DFT results

RuCoCu2 in P4/mmm by PBEsol -> C12 188.4 GPa, C13 175.9 GPa, C33 249.9 GPa, C44 115.9 GPa, maximum spin magnetic moment on a single atom 1.727 μ_B, ν_VRH 0.351